{"formula": "MgSc3In2", "sg": "P-3m1, no. 164", "case": "(10-10)-oriented surface, 8.6 Å film", "xc": "PET-OMAD-S (machine-learned potential)", "surface energy σ [J/m2]": 1.20}
{"formula": "MnFeO(BO3)", "sg": "Pnma", "case": "(110) surface, ending in half a plane of O over O", "xc": "r2SCAN+U", "surface energy σ [J/m2]": 0.86}
{"formula": "KTlCl2", "sg": "Fm-3m, no. 225", "case": "(110)-oriented surface, 8.0 Å film", "xc": "HSE06", "surface energy σ [J/m2]": 0.16}
{"formula": "antiperovskite Fe3SnC", "case": "(100)-oriented surface", "xc": "r2SCAN", "surface energy σ [J/m2]": 1.29}
{"formula": "Ca4Au5In", "sg": "P4/mmm", "case": "(110) surface, 7.6 Å film", "xc": "PET-MAD-S 1.6 (machine-learned potential)", "surface energy σ [J/m2]": 0.67}
{"formula": "orthorhombic Ca2Si", "case": "(001)-oriented surface", "xc": "r2SCAN", "surface energy σ [J/m2]": 0.74}
{"formula": "CsGa5Te8", "sg": "I-4m2, no. 119", "case": "(301)-oriented surface", "xc": "r2SCAN+rVV10", "remark": "may be polar", "surface energy σ [J/m2]": 0.48}
{"formula": "CdIn2SnO6", "sg": "R3, no. 146", "case": "(10-17)-oriented surface", "xc": "r2SCAN", "remark": "may be polar", "surface energy σ [J/m2]": 1.25}